First-principles data

CuPt₂S₄ (copper platinum sulfide) (P2/m, No. 10) / r²SCAN / gap slope with pressure 11.5 meV/GPa / calculated gap slope with log volume -1.15 eV / calculated least direct gap slope with log volume 0.26 eV / hydrostatic bulk modulus 100 GPa